Crystal, Symmetry, expt., Method, Density [g/cm³], Energy above competing phases [meV/atom], Cohesive energy [eV/atom]
cubic BaGe2, "P4332, No. 212", "BaGe2 (orthorhombic BaSi2 type, Pnma): density 5.14 g/cm³", r2SCAN, 5.60, 50, 3.85